Computed values

| Compound | Space group | Method | Result |
|---|---|---|---|
| HfNi2Si2 | I4/mmm | r2SCAN meta-GGA | unit cell volume (Z = 2) 133.4 Å³ |
| LaCuAuSn2 | I-4m2 | r2SCAN+SOC | unit cell volume 231.7 Å³; number of formula units Z 2 |
| stillwellite-type barium borophosphate | - | r2SCAN meta-GGA | unit cell volume (Z = 3) 308.6 Å³ |
| SrRuFeP2 | I-4m2 | PET-OMat-S (machine-learned potential) | unit cell volume 177.2 Å³; number of formula units Z 2; volume per atom 17.72 Å³ |
| Cs2Hg3C22 | C2/m | r2SCAN meta-GGA | unit cell volume (Z = 2) 764.6 Å³ |
| ZrNb7N8 | P2/m | WC | unit cell volume 172.9 Å³; number of formula units Z 1 |
| SbGa3N3As | Cm | r2SCAN meta-GGA | unit cell volume (Z = 2) 242.2 Å³ |
| AgSc16Mo7O48 | Fmmm | r2SCAN meta-GGA | unit cell volume (288 atoms) 3375 Å³; volume per atom 11.72 Å³ |
| CuAuH2Se2 | P2/c | r2SCAN+D4 | unit cell volume 220.6 Å³; number of atoms in the cell 12 |
| LaNiO3 | R-3c | r2SCAN+U | unit cell volume (hexagonal axes, Z = 6) 341.7 Å³ |
| BaCrSb2 | I4/mmm | DFT (PBE) | unit cell volume (Z = 4) 484.0 Å³ |
| Ca6Si2NF | Fm-3m | HSE06 hybrid DFT | unit cell volume 873.4 Å³; number of formula units Z 4 |
| Ga4SnTe7 | Pmn21 | r2SCAN+rVV10 | unit cell volume (24 atoms) 796.6 Å³; volume per atom 33.19 Å³ |
| CuIn2 | Fm-3m | MS2 | unit cell volume 242.3 Å³; number of atoms in the cell 12 |
| titanium ditelluride | Fd-3m | HSE06 hybrid DFT | unit cell volume (Z = 16) 1344 Å³ |
| YTh3 | C2/m | r2SCAN meta-GGA | unit cell volume 257.5 Å³; number of formula units Z 2 |